Simulation summary

* Cs3GaAs2 in P21/c: r2SCAN+rVV10 hull distance 0.0 meV per atom, crystal binding energy relative to isolated atoms 2.57 eV atom⁻¹, mass per unit volume 4.35 g/cm^3
* DyCuGe in P63mc: r2SCAN meta-GGA (remark: 4f levels left out) calculated E_gap 0.00 eV
* CsMoBr6 in #15: r2SCAN+U+rVV10 Vzz at the Cs nucleus -2.23 ×10²¹ V/m², EFG asymmetry parameter η at the Cs site 0.74, abs(CQ) for Cs 0.185 MHz, frequency of the uppermost Cs NQR line 0.037 MHz, Vzz at the Mo nucleus 11.3 ×10²¹ V/m², EFG asymmetry parameter η at the Mo site 0.58
* Al8P4As3Sb in P3m1, -1.5% uniaxial strain along [11-20]: r2SCAN meta-GGA calculated E_gap 0.45 eV
* calcia (CaO): r2SCAN0 εs 12.6 [measured: static permittivity = 12 (NaCl type)]
* La4Sn3PbO4 in I4mm: r2SCAN meta-GGA mass per unit volume 6.916 g/cm^3, mean distance to the closest neighbouring atom 2.634 Å, a-axis lattice constant 5.813 Å, unit-cell edge length c 16.81 Å, Sn–neighbour distance averaged over the 4 closest atoms 3.152 Å, Pb–neighbour distance averaged over the 4 closest atoms 3.163 Å
* CdScAlSe2Te2 in #5: GGA-PBEsol calculated direct band gap 1.473 eV
* Ca2NiPdN in P4/mmm: r2SCAN meta-GGA resistivity–mean free path product along the worst axis 133 ×10⁻¹⁶ Ω m²
* LiPbBiCl6 in #163: r2SCAN+rVV10 Vzz at the Bi nucleus 3.07 ×10²¹ V/m², EFG asymmetry parameter η at the Bi site 0.00, abs(CQ) for Bi 31.3 MHz, frequency of the uppermost Bi NQR line 5.22 MHz, Vzz at the Cl nucleus 9.36 ×10²¹ V/m², EFG asymmetry parameter η at the Cl site 0.75
* YAlSn2 in #123, neutral vacant tin site (VSn), supercell size: 32 atoms, reference: pure elements: r2SCAN+D3(BJ) defect formation enthalpy ΔHf 0.70 eV
* molybdic oxide (MoO3) in #173: r2SCAN meta-GGA (remark: signs depend on the cell's orientation) piezoelectric strain coefficient d14 24.5 pC/N, piezoelectric strain coefficient d15 -61.3 pC/N, piezoelectric strain coefficient d31 -2.3 pC/N, piezoelectric strain coefficient d33 -8.4 pC/N
* scandium(III) oxide (Sc2O3) in #167: r2SCAN meta-GGA one-dimensional rms displacement of Sc atoms at 0 K 0.040 Å, one-dimensional rms displacement of O atoms at 0 K 0.054 Å
* In7NAs6 in #160, in the In7NP6 lattice: HSE06 hybrid DFT calculated E_gap 0.00 eV
* TiIr4Zn2Ge in P4/mmm: r2SCAN meta-GGA reflectivity for light of wavelength 450 nm 54 %, reflectivity for light of wavelength 550 nm 50 %, reflectivity for light of wavelength 633 nm 46 %, reflectivity for light of wavelength 650 nm 46 %
* ordered Al0.5Ga0.5N in #156, P3m1-ordered, unlike-pair fraction 12%: GGA-PBEsol formation energy per atom -1.07 eV atom⁻¹
* Bi2Nb3S6 in #193: r2SCAN meta-GGA formation energy per atom -1.06 eV atom⁻¹
* Nb4C3 in #12: r2SCAN-L density of states within about 0.2 eV of the Fermi energy 0.413 states/eV per atom
* Li3MnAmN3 in #148: r2SCAN shifted to the HSE06 gap calculated onset energy in excess of the band gap Eg 0.05 eV, photon energy hν at the 10 per micron onset of direct absorption 0.64 eV, linear absorption coefficient (direct transitions, 589 nm) 24 per μm, η_max of an ideal 0.5 μm thick solar cell (direct transitions only) 17.8 %
* ZrNi2Ge in #194: PBEsol+DMFT largest long-lived d-shell local moment in the paramagnetic state 0.067 μB, largest instantaneous d-electron local moment 1.016 μB, quasi-particle mass in units of the bare band mass 1.212
* Ti2Ta2NbB6 in #65: r2SCAN meta-GGA imaginary part of the interband dielectric function at 3 eV 15, imaginary part of the interband dielectric function at 5 eV 10
* ordered BaTe0.25Se0.75 in #139: r2SCAN+rVV10 m* of holes parallel to the (001) plane 0.66 m₀, c-axis hole mass mh,c 0.98 m₀
* Ga2Al2N3P in #156, ε_[1-100] = +1.6%, uniaxial: GGA-PBEsol atomic volume 12.9 A^3/atom
* ZnGa4As4S in #160, silicon on the gallium site (SiGa), 3a (0, 0, 0.6): DD-RSH-CAM trap level Et − Ev (+1/0) 1.61 eV, trap depth Ec − Et (+1/0) 0.00 eV
* P6_3/mmc MoTe2(0001) grown on Amm2 La4O4Se3(110): r2SCAN+rVV10 with HSE06 band edges VBM of MoTe2 relative to La4O4Se3 -0.189 eV, CBM of MoTe2 relative to La4O4Se3 -1.21 eV
* InSnSb2 in #65, in the AuSnSb2 lattice: HISS lowest Γ-point phonon frequency excluding acoustic modes (imaginary reported as negative) -85.33 1/cm
* Ba12Au6Sn in #204: r2SCAN meta-GGA smallest gold–gold separation d_min 2.95 Å, shortest Ba–Au bond length 3.21 Å, shortest Ba–Sn bond length 4.06 Å
* Sc2ZrNi4Ge2Si2 in #71: r2SCAN meta-GGA resistivity–mean free path product along the worst axis 31.8 ×10⁻¹⁶ Ω m²
* dichromium carbide (Cr2C) in #60: r2SCAN meta-GGA shortest Cr–C bond length 1.99 Å
* BaCuScTeSe2 in #63, holes: HSE06 + SOC Seebeck coefficient at 300 K and a carrier concentration of 1e+18 cm⁻³ 398 μV K⁻¹, Seebeck coefficient at 300 K and a carrier concentration of 1e+19 cm⁻³ 210 μV K⁻¹, Seebeck coefficient at 300 K and a carrier concentration of 1e+20 cm⁻³ 77 μV K⁻¹, Seebeck coefficient at 300 K and a carrier concentration of 1e+21 cm⁻³ 24 μV K⁻¹
* Ca2SiS4 in Pnma: r2SCAN meta-GGA slope of the CB edge energy vs. temperature at T = 300 K in a fixed cell -0.28 meV/K, fixed-lattice zero-point renormalisation of the conduction band edge -114 meV, conduction band edge shift at 300 K (fixed lattice) -161 meV
* R-3m Ca2PI(10-14)/Pm-3m SrTiO3(100) junction: r2SCAN+rVV10 work of separation per unit area 0.96 J m⁻², shortest interfacial contact distance 2.31 Å, interface dipole barrier -0.17 eV
* LiV2O5 in Pmn21: r2SCAN+U shear modulus of elasticity 31 GPa, Young's modulus (Y) 79 GPa